First-principles data

## LiEu2Pd4Si3 in P-4m2
r2SCAN results
energy above hull (E_hull): 0.0 meV atom⁻¹
E_coh: 4.44 eV atom⁻¹
density of states at the Fermi level: 0.74 per eV per atom
Sommerfeld parameter γ from the bare DOS at EF: 17.3 mJ/(mol K²)
mass density: 7.59 g/cm3